First-principles data

LiAcPt₂Si₂ (P3̄m1) / DFT (r2SCAN) / states at the Fermi level 0.35 per eV per atom
rock salt magnesium oxide, H interstitial neighboring a H interstitial / PBE0 / transition level above valence band (+2/0) 3.86 eV / transition level above valence band (0/-2) 6.44 eV
Mg₂RhSi₃ (P6₃/mmc) / DFT (r2SCAN) / states at the Fermi level 0.22 per eV per atom
R-3c Cr2O3(0001) on P63/mmc BN(0001) / r2SCAN+rVV10 / work of separation 0.404 J/m² / shortest distance across 2.66 Å / interface dipole 0.627 eV
Mg3HgO4 (Cmmm), electrons / HSE06 + spin-orbit coupling / Seebeck coefficient at 900 K (doping 1e+18 per cm³) -472 μV/K / Seebeck coefficient at 900 K (doping 1e+19 per cm³) -277 μV/K / Seebeck coefficient at 900 K (doping 1e+20 per cm³) -111 μV/K
BaCaMg2Ni (P4/mmm) / DFT (r2SCAN) / elastic constant (C11) 65.2 GPa / elastic constant (C12) 9.2 GPa / elastic constant (C13) 16.2 GPa / elastic constant (C33) 61.6 GPa / elastic constant (C44) 16.0 GPa / elastic constant (C66) 12.8 GPa
Ta on InAlAs2(110) / DFT (r2SCAN) / interface energy 0.56 J/m²
PuFeH₅ (Immm) / DFT (r2SCAN) / volume 8.0 Å³ per atom
Er₂Mo₂C₃ (C2/m) / r2SCAN + spin-orbit coupling (remark: The undoped crystal's own electrons and holes change the coefficient by 10 μV/K or more up to 10²¹ per cm³ at 300 K, up to 10²¹ at 600 K and up to 10²¹ at 900 K, and the second set's often at heavier doping and lower temperature too. Those values, of which some even have their sign reversed, hang on the overlap, and on giving electrons and holes the same relaxation time. r2SCAN can close a real gap) / undoped Seebeck coefficient with scattering by density of states (300 K) 4 μV/K / undoped Seebeck coefficient with scattering by density of states (600 K) 4 μV/K / undoped Seebeck coefficient with scattering by density of states (900 K) 5 μV/K
MgCdTe₂ (I4̄2d) / r2SCAN+rVV10 / formation energy -0.77 eV per atom
Zr₂Ge (I4/mcm) / MACE-MPA-0 (machine-learned potential) / elastic constant C44 87.14 GPa / Poisson's ratio (Hill average) 0.233 / longitudinal speed of sound in a polycrystal 5.519 km/s / transverse speed of sound in a polycrystal 3.255 km/s / elastic Debye temperature 394.6 K
cubic GeTe (100)/tetragonal K₂UO₄ (001) stack / r2SCAN+rVV10 with HSE06 band edges / valence offset (film less substrate) 1.12 eV / conduction offset (film less substrate) -1.88 eV